Simulation summary

Task: estimate the DFT (PBEsol) result for As1 Ga2 N1 (P3m1).
Answer: unit-cell volume (Z = 2) 132.6 Å³

Task: estimate the DFT (PBEsol) result for Li2MgSiSe4 (I-4).
Answer: volume of the conventional unit cell 374.9 Å³ and number of formula units Z 2

Task: estimate the WC result for LiSr2NS (P4/mmm).
Answer: cell volume (5 atoms) 100.9 Å³

Task: estimate the DFT-LDA result for tetragonal potassium azide (I4/mcm).
Answer: cell volume V (Z = 4) 234.8 Å³

Task: estimate the HSE06 hybrid DFT result for Ag1 Cd2 Ga1 O4 (I-42m).
Answer: cell volume V 239.4 Å³, number of formula units Z 2 and volume per atom 14.96 Å³

Q: What does PET-OMat-S+D3(BJ) (machine-learned potential) give for As1 Fe1 Nb1 (F-43m)?
A: The conventional cell volume (Z = 4) is 180.5 Å³ and the volume per atom is 15.04 Å³.

Task: estimate the DFT-LDA result for Cd3 Cu2 Mg1 O6 (P31m).
Answer: volume of the unit cell 160.5 Å³ and number of formula units Z 1

Task: estimate the r2SCAN+U result for Ni2 O6 Pb1 Sn1 (R3).
Answer: volume of the unit cell (hexagonal axes) 343.8 Å³ and number of atoms in the cell 30

Task: estimate the MEAM (force field) result for Co6 Pd1 (I4/mmm).
Answer: volume of the unit cell (Z = 2) 162.9 Å³

Q: What does HSE06 hybrid DFT give for Au1 H2 K1 (R-3m)?
A: The conventional cell volume (hexagonal axes, Z = 3) is 272.3 Å³.

Task: estimate the DFT (PBE) result for TaNbP2 (C2).
Answer: unit cell volume 382.4 Å³ and number of formula units Z 6

Q: What does DFT-LDA give for N1 Ti6 (P-31m)?
A: The unit-cell volume (Z = 1) is 101.7 Å³ and the volume per atom is 14.52 Å³.

Q: What does r2SCAN+D3(BJ)-ATM give for ScZn3GaO6 (R3m)?
A: The unit cell volume (hexagonal axes) is 376.6 Å³ and the number of formula units Z is 3.

Task: estimate the rSCAN result for WS3 (Pm-3m).
Answer: cell volume (4 atoms) 101.3 Å³

Task: estimate the r2SCAN meta-GGA result for A15 Zr3Sn (Pm-3n).
Answer: volume of the unit cell 179.2 Å³ and number of formula units Z 2

Q: What does r2SCAN meta-GGA give for Np1 O6 Sc1 Sr1 (P-31c)?
A: The conventional cell volume is 275.6 Å³ and the number of formula units Z is 2.

Task: estimate the MACE-MPA-0 (machine-learned potential) result for Nb5S2 (I4/mmm).
Answer: unit cell volume (14 atoms) 254.3 Å³

Task: estimate the DFT (PBE) result for Ba1 Cl2 Na4 S2 (P4/mmm).
Answer: volume of the unit cell 277.2 Å³ and number of atoms in the cell 9

Q: What does DFT (PBEsol) give for C1 Hf1 N1 Ta1 (Pmma)?
A: The unit-cell volume is 89.80 Å³ and the number of formula units Z is 2.

Task: estimate the AM05 result for Hg2 Se1 Te1 (P-4m2).
Answer: volume of the unit cell 128.5 Å³ and number of formula units Z 1

Q: What does r2SCAN meta-GGA give for Ba3 Br4 Cl4 Sr1 (I4mm)?
A: The cell volume V (24 atoms) is 828.2 Å³.

Q: What does DFT (PBEsol) give for Ag5 Pt1 (P-6m2)?
A: The cell volume V (Z = 1) is 97.63 Å³ and the volume per atom is 16.27 Å³.

Q: What does r2SCAN meta-GGA give for K2AgAu (Cmcm)?
A: The cell volume V (16 atoms) is 482.6 Å³.

Q: What does r2SCAN meta-GGA give for Ge1 Pt2 Zr1 (Cmcm)?
A: The unit-cell volume (16 atoms) is 269.1 Å³.

Q: What does DFT (PBEsol) give for Cd5 Se4 Te1 (I-4m2)?
A: The unit-cell volume is 587.4 Å³ and the number of formula units Z is 2.

Q: What does DFT (PBEsol) give for Al2 Li1 Na1 Se4 (Amm2)?
A: The unit cell volume is 395.9 Å³ and the number of formula units Z is 2.

Task: estimate the HSE06 hybrid DFT result for Al3 As2 In3 Sb4 (P3m1).
Answer: conventional cell volume 359.0 Å³ and number of atoms in the cell 12

Q: What does DFT (PBE) give for Ca1 F8 Mg3 (Pm-3m)?
A: The cell volume (12 atoms) is 135.6 Å³.

Q: What does PET-MAD-S 1.6 (machine-learned potential) give for La1 Li2 S4 Y1 (I-4m2)?
A: The unit cell volume (16 atoms) is 358.5 Å³.

Q: What does MACE-MPA-0 (machine-learned potential) give for Nb1 Ta1 Zr1 (P3m1)?
A: The unit cell volume is 59.27 Å³ and the number of atoms in the cell is 3.

Q: What does DFT-LDA give for Zr3TiO8 (Pmm2)?
A: The volume of the unit cell (12 atoms) is 126.1 Å³ and the volume per atom is 10.51 Å³.

Q: What does r2SCAN meta-GGA give for Ag2 La2 Sc1 (P4/mbm)?
A: The cell volume V is 278.1 Å³, the number of atoms in the cell is 10 and the volume per atom is 27.81 Å³.